Simulation summary

| Crystal | Space group | Method | Result |
|---|---|---|---|
| hexagonal CaAgAs | P63/mmc | LDA | cell volume 125.7 Å³; number of atoms in the cell 6 |
| tetragonal AlLa2 | P4/mmm | PBEsol | cell volume 173.1 Å³; number of atoms in the cell 6; volume per atom 28.85 Å³ |